Calculated properties

AgCuPdO2 (P2) by r²SCAN => unit cell volume (Z = 4) 256.2 Å³, volume per atom 12.81 Å³
NdNiAl (P-62m) by r²SCAN => unit cell volume 173.3 Å³, number of atoms in the cell 9
Cd5HgS6 (P3m1) by r²SCAN => unit cell volume (Z = 1) 307.1 Å³
TiTaCu2 (No. 25) by GGA-PBE => unit cell volume (Z = 1) 60.24 Å³, volume per atom 15.06 Å³
V12RhSn3 (No. 47) by r²SCAN => unit cell volume 237.6 Å³, number of formula units Z 1
cubic europium(II) fluoride by GGA-PBE => unit cell volume 203.2 Å³, number of formula units Z 4
Hg2Zn3S3Te2 (No. 160) by Stillinger-Weber (force field) => unit cell volume (hexagonal axes) 748.5 Å³, number of formula units Z 3
BaSr3O4 (No. 194) by r²SCAN => unit cell volume 287.6 Å³, number of formula units Z 2